Calculated properties

Compound & Space group & Functional & Result \\
\hline
B$_{6}$Mg$_{3}$Rh$_{8}$ & Fmmm & DFT-r2SCAN & volume of the unit cell 856.8 Å³; number of formula units Z 4 \\
N$_{2}$PV$_{6}$ & P312 & PET-OMat-S (machine-learned potential) & volume of the unit cell (Z = 1) 107.0 Å³ \\
MoO$_{6}$W & P4mm & BLYP & volume of the unit cell 118.7 Å³; number of formula units Z 1 \\
BeTe & P$\bar{3}$m1 & DFT-r2SCAN & volume of the unit cell (4 atoms) 98.76 Å³ \\
CuGaTe$_{4}$Zn$_{2}$ & I$\bar{4}$2m & DFT-r2SCAN & volume of the unit cell (16 atoms) 446.9 Å³; volume per atom 27.93 Å³ \\
CrN & I4/mmm & MACE-MPA-0 (machine-learned potential) & volume of the unit cell (Z = 2) 34.61 Å³ \\
S$_{2}$SeTeZn$_{4}$ & Cm & r2SCAN+D4 & volume of the unit cell 356.0 Å³; number of formula units Z 2 \\
Hg$_{2}$K$_{4}$PoSe & R$\bar{3}$m & r2SCAN+rVV10 & volume of the unit cell (hexagonal axes, 24 atoms) 793.2 Å³ \\